First-principles data

r2SCAN meta-GGA predicts that Y2Ni2Zn (space group Immm) has a width of the photon-energy range with hyperbolic dispersion of 0.00 eV and an average imaginary part of the interband relative permittivity (800–2500 nm) of 36. GGA-PBEsol predicts that LuRbS2 (space group P63/mmc) has a softest optical mode frequency at q = 0 (negative if unstable) of 37.76 cm^-1, an average high-frequency dielectric constant of 5.177, a n_∞ (orientational average) of 2.275 and a linear birefringence (e-ray index minus o-ray index) of -0.242. r2SCAN+U predicts that VSc2MnO6 (space group P1) has a ΔE_hull of 46 meV atom⁻¹ and a ρ of 4.35 g/cm³. r2SCAN+rVV10 gives MnTe2 (space group R-3m) a μ_0M of 0.45 T and a spin polarization ratio at the Fermi level of 68 %. HSE06 hybrid DFT predicts that Ni3GeS4 (111) (space group C2) (outermost layer 2 Ni, subsurface Ge, from the bulk band edges) has a surface EA of 4.43 eV. r2SCAN meta-GGA gives In4Ni15Zr (space group P4/mmm) a 4d orbital population per Zr atom (occupied states) of 3.3, a centroid of the occupied Zr 4d PDOS (E_F = 0) of -2.97 eV, a 3d orbital population per Ni atom (occupied states) of 8.9, a centroid of the occupied Ni 3d PDOS (E_F = 0) of -1.76 eV, a 5s orbital population per In atom (occupied states) of 1.3 and a centroid of the occupied In 5s PDOS (E_F = 0) of -6.65 eV. r2SCAN+U gives Mn2CdTl3F9 (space group P-3m1) a ΔE_hull of 0.0 meV atom⁻¹, a ρ of 7.03 g/cm³ and a formation enthalpy with spin-orbit coupling of -2.437 eV/atom. r2SCAN+U gives Bi6CoO16S2 (space group C2) a S quadrupolar coupling magnitude of 3.68 MHz and a highest S NQR frequency of 2.06 MHz. r2SCAN meta-GGA gives CrVTi (space group Cmcm) a (ρλ)_max (worst transport axis) of 25.7 ×10⁻¹⁶ Ω m². r2SCAN meta-GGA predicts that RhMnGe (space group Ima2) has a G of 63.1 GPa, a modulus of elasticity in tension of 167 GPa, a lateral contraction ratio ν of 0.32, a ρ of 8.68 g/cm³, a hydrostatic bulk modulus of 154 GPa and a universal elastic anisotropy (A_U) of 0.23. HSE06 hybrid DFT gives Mg3Er (space group Fm-3m) (remark: doubtful) a softest optical mode frequency at q = 0 (negative if unstable) of 159.3 cm^-1. r2SCAN with HSE06 band edges predicts that substitutional iron on the copper site in GaCuOS (space group P21/c) has a zero-phonon line for hole capture in charge state 0 of 1.06 eV, a reorganisation energy λ for hole capture by a centre of charge 0 of 0.19 eV, an average phonon energy ⟨ħω⟩ for hole trapping at a defect of charge 0 of 37 meV, a lower-bound estimate of the Huang–Rhys parameter S for hole trapping in charge state 0 of 5.2 and an emission peak energy for radiative hole capture in charge state 0 of 0.87 eV. HSE06 hybrid DFT predicts that indium orthophosphate (space group F-43m) has an electron band mass of 0.52 m_0. r2SCAN meta-GGA predicts that the (11-28) surface of CaGaGe (space group P63/mmc) has a WF of 3.87 eV. r2SCAN+U+rVV10 gives MnFr2I5 (space group I4mm) a N_V (300 K) of 1.6e+20 cm⁻³, an energy separation to the next valence band of the same spin of 0.00 eV and a separation of the valence-band edges of the two spin channels of 0.13 eV. HSE06 hybrid DFT predicts that RuNiSr2O6 (space group P4/mnc) has a max abs(m) in Ni atomic spheres of 1.72 μ_B, a max abs(m) in Ru atomic spheres of 1.10 μ_B and a max abs(m) in O atomic spheres of 0.21 μ_B.